Calculated properties

Ba₂GeP₂ (space group P2₁/c, monoclinic), (001) face, terminated by Ge over Ba by r²SCAN+rVV10 → computed band gap energy at the crystal face 0.66 eV
Ca2TeO5 (space group C2/c), (100) surface, ending in Ca over 2 O by r²SCAN → computed band gap energy at the crystal face 2.96 eV
LiCa4B3N6 (space group Im-3m), (100) surface, ending in half a plane of Ca over N by r²SCAN → computed band gap energy at the crystal face 1.51 eV
Mg2Ga2SeS4 (space group P-3m1), (0001) surface, ending in S over Ga by r²SCAN+rVV10 → computed band gap energy at the crystal face 0.89 eV
SrB₄S₇ (space group Pmn2₁, orthorhombic), (010) face, terminated by 2 S over SrB₂S by r²SCAN → computed band gap energy at the crystal face 2.21 eV
SrCaCo(PO4)2 (space group P-1), (01-1) surface, ending in 2 O over O by r²SCAN+U → computed band gap energy at the crystal face 3.51 eV
Sr₃Ta₂O₈ (strontium tantalum oxide) (space group C2/c, monoclinic), (001) face, terminated by half a plane of Sr over O, O, Ta, O, O, Sr, O, O, Ta, O, O, 2 Sr and O by r²SCAN → computed band gap energy at the crystal face 4.26 eV
MgIn₂SnAs₄ (magnesium indium tin arsenide) (space group I-42m, tetragonal), (001) face, terminated by half a plane of In over 2 As by r²SCAN+rVV10 → computed band gap energy at the crystal face 0.64 eV